At the EAM (force field) level, Ti4FeCo3 [I4/mmm, No. 139] (50% unlike-species pairs, I4/mmm ordering) shows a GH of 37.08 GPa, a Young's modulus (Voigt–Reuss–Hill average) of 101.8 GPa, a Γ-point frequency of the computational cell's topmost phonon branch of 307.7 1/cm, an energy relative to the P4/mmm ordering of -4.198 meV atom⁻¹, a Poisson's ratio (Hill) of 0.372 and a longitudinal sound velocity vl (polycrystalline) of 5.406 km s⁻¹.

At the r²SCAN level, ScWB4 [Immm, No. 71] shows a plasma frequency ωp of 6.00 eV, a vF,rms of 6.77 ×10⁵ m/s, a ρλ of 9.99 ×10⁻¹⁶ Ω m², a smallest principal plasma frequency of 5.00 eV, a largest principal value of ωp of 6.54 eV and a product of bulk resistivity and mean free path (ρ0λ) along the optimal axis of 8.82 ×10⁻¹⁶ Ω m².